Calculated properties

* Cu2AgZn (Pm): HSE06 unit cell volume (Z = 1) 56.18 Å³
* B3KO9Zn4 (P2/c): r2SCAN unit cell volume 430.8 Å³, number of atoms in the cell 34, volume per atom 12.67 Å³
* AgBaP (P6_3/mmc): r2SCAN volume of the conventional unit cell (Z = 2) 156.9 Å³, volume per atom 26.15 Å³
* MoMnFeAl (P4mm): LDA conventional cell volume (Z = 1) 47.84 Å³
* CaCuRuSi2 (C2): r2SCAN conventional cell volume (Z = 6) 494.6 Å³
* FeRu2Sn6Sr (Cmcm): PBE unit cell volume 925.2 Å³, number of formula units Z 4, volume per atom 23.13 Å³
* IrRu5W2 (Amm2): r²SCAN+rVV10 cell volume (16 atoms) 223.9 Å³
* NaTi2(PO4)3 (R-3c): r2SCAN cell volume V (hexagonal axes) 1373 Å³, number of atoms in the cell 108
* Ge4O16Rb4Si3 (R3m): r2SCAN cell volume (hexagonal axes) 1272 Å³, number of formula units Z 3, volume per atom 15.70 Å³
* rock-salt SbSc: revPBE cell volume V 207.5 Å³, number of formula units Z 4, volume per atom 25.93 Å³
* Zr2SnC MAX phase (P63/mmc): PET-OMat-S (machine-learned potential) cell volume V (8 atoms) 145.6 Å³
* Sc2TeS (R3m): r2SCAN cell volume (hexagonal axes) 253.4 Å³, number of formula units Z 3, volume per atom 21.12 Å³
* AgCu2Pd (P4/mmm): HSE06 unit cell volume (Z = 1) 56.51 Å³
* Ge3Lu5 (P6_3/mcm): revPBE volume of the conventional unit cell (16 atoms) 378.7 Å³
* O3SrZn2 (Cmmm): HSE12s unit cell volume (Z = 2) 166.0 Å³
* Al2C (P-3m1): PBEsol cell volume V 36.65 Å³, number of formula units Z 1
* Mg8MoCd7Sn15BAs32 (P1): r²SCAN+rVV10 volume of the unit cell (Z = 1) 1724 Å³, volume per atom 26.93 Å³
* Bi2SSe2 (Pnma): r²SCAN+D4 unit-cell volume 556.8 Å³, number of formula units Z 4, volume per atom 27.84 Å³
* tetragonal perovskite BaO3Ti: PBEsol cell volume (Z = 1) 63.77 Å³
* Cl6PtSe2 (P-1): vdW-DF3-opt2 conventional cell volume 235.6 Å³, number of atoms in the cell 9
* W12Pt2AgAl (P2/m): LAK unit-cell volume (16 atoms) 254.8 Å³, volume per atom 15.93 Å³
* In4P2AsSb (P3m1): TPSS cell volume (8 atoms) 234.4 Å³, volume per atom 29.30 Å³
* AsGa3In2P4 (R3m): GFN1-xTB (tight binding) cell volume V (hexagonal axes) 717.1 Å³, number of atoms in the cell 30
* CoNi5Y2 (R3m): PBE unit-cell volume (hexagonal axes) 1034 Å³, number of formula units Z 9, volume per atom 14.36 Å³
* Sr2Y2AgAuSe6 (Amm2): r2SCAN conventional cell volume 615.6 Å³, number of formula units Z 2
* Ac5Pt3 (P6_3/mcm): r²SCAN+rVV10 cell volume (16 atoms) 493.4 Å³
* Br2ClLi3 (P-3m1): r2SCAN volume of the conventional unit cell 115.7 Å³, number of formula units Z 1
* Fe2MnPt (R-3m): BEEF-vdW (remark: not the ground state) volume of the conventional unit cell (hexagonal axes) 165.5 Å³, number of atoms in the cell 12
* Zr3ScSb2 (P-4m2): PBEsol unit cell volume 130.7 Å³, number of atoms in the cell 6
* AlAsBN (Pmm2): PBE+D3(BJ) cell volume 105.7 Å³, number of formula units Z 2
* Nb9O25V (I-4): r2SCAN unit cell volume (70 atoms) 952.0 Å³
* TaNb2N3 (R32): PET-MAD-S 1.6 (machine-learned potential) volume of the conventional unit cell (hexagonal axes) 195.7 Å³, number of atoms in the cell 18